{"formula": "zinc aluminum selenide ZnAl2Se4", "sg": "I-4", "case": "for T = 600 K", "xc": "r2SCAN meta-GGA", "phononic part of the thermal conductivity [W m⁻¹ K⁻¹]": 4.4, "lattice thermal conductivity without isotope scattering [W m⁻¹ K⁻¹]": 4.5, "lattice thermal conductivity including grain-boundary scattering (100 nm grains) [W m⁻¹ K⁻¹]": 2.7, "lattice thermal diffusivity αL [mm²/s]": 2.6, "isochoric heat capacity Cv [MJ/(m³ K)]": 1.67, "heat-capacity-weighted anharmonic linewidth-to-frequency ratio in percent": 1.8}
{"formula": "V2Cu3PbO8Cl2", "sg": "Ibam", "case": "for T = 300 K", "xc": "r2SCAN meta-GGA", "phonon thermal conductivity along the a axis [W m⁻¹ K⁻¹]": 1.6, "κ_lat (b axis) [W m⁻¹ K⁻¹]": 1.1, "κL,c [W m⁻¹ K⁻¹]": 1.8}
{"formula": "Ba2FeS3", "sg": "Pnma", "case": "at 600 K", "xc": "r²SCAN+rVV10", "phonon thermal conductivity along the a axis [W m⁻¹ K⁻¹]": 1.2, "κ_lat (b axis) [W m⁻¹ K⁻¹]": 1.6, "κL,c [W m⁻¹ K⁻¹]": 1.2}
{"formula": "CsAs3O8", "sg": "C2/c", "case": "for T = 600 K", "xc": "r2SCAN meta-GGA", "phononic part of the thermal conductivity [W m⁻¹ K⁻¹]": 1.6, "lattice thermal conductivity without isotope scattering [W m⁻¹ K⁻¹]": 1.6, "lattice thermal conductivity including grain-boundary scattering (100 nm grains) [W m⁻¹ K⁻¹]": 1.4, "lattice thermal diffusivity αL [mm²/s]": 0.61, "isochoric heat capacity Cv [MJ/(m³ K)]": 2.53, "heat-capacity-weighted anharmonic linewidth-to-frequency ratio in percent": 4.1}
{"formula": "nickel iron gallium oxide NiFeGaO4", "sg": "Imma", "case": "for T = 600 K", "xc": "r²SCAN+U", "phonon thermal conductivity along the a axis [W m⁻¹ K⁻¹]": 12, "κ_lat (b axis) [W m⁻¹ K⁻¹]": 12, "κL,c [W m⁻¹ K⁻¹]": 12}
{"formula": "cobalt manganese oxide CoMn3O8", "sg": "R-3m", "case": "for T = 600 K", "xc": "r²SCAN+U+rVV10", "phononic part of the thermal conductivity [W m⁻¹ K⁻¹]": 42, "lattice thermal conductivity without isotope scattering [W m⁻¹ K⁻¹]": 42, "lattice thermal conductivity including grain-boundary scattering (100 nm grains) [W m⁻¹ K⁻¹]": 28, "lattice thermal diffusivity αL [mm²/s]": 12, "isochoric heat capacity Cv [MJ/(m³ K)]": 3.61, "heat-capacity-weighted anharmonic linewidth-to-frequency ratio in percent": 0.81}
{"formula": "cadmium beryllium sulfide CdBeS2", "sg": "I-42d", "case": "for T = 300 K", "xc": "r2SCAN meta-GGA", "phononic part of the thermal conductivity [W m⁻¹ K⁻¹]": 9.0, "lattice thermal conductivity without isotope scattering [W m⁻¹ K⁻¹]": 9.3, "lattice thermal conductivity including grain-boundary scattering (100 nm grains) [W m⁻¹ K⁻¹]": 3.5, "lattice thermal diffusivity αL [mm²/s]": 4.9, "isochoric heat capacity Cv [MJ/(m³ K)]": 1.83, "heat-capacity-weighted anharmonic linewidth-to-frequency ratio in percent": 1.2}
{"formula": "cesium gold bismuth antimonide Cs4Au2BiSb", "sg": "Amm2", "case": "for T = 300 K", "xc": "r²SCAN+rVV10", "phonon thermal conductivity along the a axis [W m⁻¹ K⁻¹]": 0.35, "κ_lat (b axis) [W m⁻¹ K⁻¹]": 0.48, "κL,c [W m⁻¹ K⁻¹]": 0.33}